Simulation summary

At the LDA level, CuAu-I ordered In0.5Ga0.5As shows a unit cell volume of 98.80 Å³, a number of atoms in the cell of 4 and a volume per atom of 24.70 Å³.